Compound  Space group  Theory  Remark  Result
MgZnCd2STe3  Pm, No. 6  HSE06  -  unit cell volume (8 atoms) 244.4 Å³; volume per atom 30.55 Å³
NiTeI  P42/mmc, No. 131  r2SCAN  -  unit cell volume (12 atoms) 322.9 Å³; volume per atom 26.91 Å³
KNa2BP2  C2/m, No. 12  r2SCAN+rVV10  -  volume of the conventional unit cell (Z = 2) 301.1 Å³
neptunium(III) iodide (NpI3)  P63/m, No. 176  PET-OMat-S+D3(BJ) (machine-learned potential)  not the ground state  volume of the conventional unit cell (8 atoms) 288.9 Å³
TaNb2CN2  P-3m1, No. 164  MACE-MPA-0 (machine-learned potential)  -  unit-cell volume (6 atoms) 66.72 Å³
Al12Co2Ni  C2/m, No. 12  PBEsol  -  conventional cell volume 445.9 Å³; number of atoms in the cell 30
CrAgSe4  P2/m, No. 10  GAM  -  cell volume V (Z = 1) 151.3 Å³
Li2TiS2  P-3m1, No. 164  r2SCAN  -  cell volume V (5 atoms) 78.40 Å³